DFT results

At the r²SCAN+rVV10 with HSE06 band edges level, Fd-3m NdPt2(100) on Fm-3m CaS(100) (remark: this method failed a lab check: a barrier's change between two metals on one substrate; 4f levels left out) shows a Φ_Bn of 0.928 eV and a Φ_Bp of 2.47 eV.